Compound, Symmetry, Theory, Result
Pb2SSeSnTe, Cm, MACE-MPA-0 (machine-learned potential), unit cell volume 728.9 Å³; number of formula units Z 4; volume per atom 30.37 Å³
CoTeY4, Pnma, r2SCAN, unit cell volume (24 atoms) 631.0 Å³; volume per atom 26.29 Å³
F6LiSrV, P-31c, PBE+U, unit cell volume (Z = 2) 257.0 Å³; volume per atom 14.28 Å³
CsI3Mg, P6_3/mmc, PBEsol, unit cell volume (10 atoms) 397.6 Å³